Calculated properties

Crystal & Symmetry & Case & Method & Result & lab value \\
\hline
CuCl & I4/m & - & r2SCAN+rVV10 & energy of formation -0.5 eV per atom & CuCl (zincblende, F-43m): formation enthalpy -134.7 kJ/mol (298 K) \\
GaAs & - & +1.5% shear strain between [110] and [001] & GFN1-xTB (tight binding) & energy relative to the unstrained cell 0.591 meV/atom; shear stress 0.535 GPa & - \\
BaThN2 & P63/mmc & - & r2SCAN & calculated least direct gap 0.93 eV; calculated band gap with spin-orbit coupling 0.61 eV & - \\
Li$_3$Tl$_2$CuFe$_2$Se$_6$ & P2 & - & r2SCAN & largest atomic moment 3.32 μB; magnetisation 0.00 T & - \\